Na2Nb4O7(SeO3)4 (P-1)
functional: r2SCAN meta-GGA
energy above hull: 0.0 meV/atom
cohesive energy: 5.17 eV/atom
density: 4.11 g/cm³

Ni9CuO10 (P-1)
functional: r²SCAN+U
elastic constant (C44): 91.4 GPa
elastic constant (C55): 93.8 GPa
elastic constant (C66): 110 GPa
elastic constant (C14): -9.0 GPa
elastic constant (C15): 4.2 GPa
elastic constant (C16): -25.6 GPa

AuSrO2 (C2/m), -1.5% uniaxial strain along [010]
functional: WC
remark: doubtful
hole mass (harmonic mean over directions): 1.371 m_e

LiO8 (P-1)
functional: rVV10
volume: 10 Å³ per atom

La5Si3 on Si(001), with segregated Se
functional: r²SCAN with HSE06 band edges
remark: this method failed its lab check
electron barrier: 0.36 eV
hole barrier: 0.76 eV

C12H8Cl2N2 (P21/c)
functional: r²SCAN+rVV10
electron density of states mass: 11 m_e
effective density of conduction states at 300 K: 9.5e+20 per cm³
distance to the next conduction band: 0.00 eV
hole mass: 18 m_e
hole density of states mass: 16 m_e
effective density of valence states at 300 K: 1.7e+21 per cm³

Ag2O3(010) on a TaON(100) substrate
functional: r²SCAN+rVV10
work of separation: 1.47 J/m²
shortest distance across: 1.95 Å
interface dipole: -0.894 eV

BaIn4As2 (C2/m)
functional: PET-OMAD-S (machine-learned potential)
bulk modulus: 40 GPa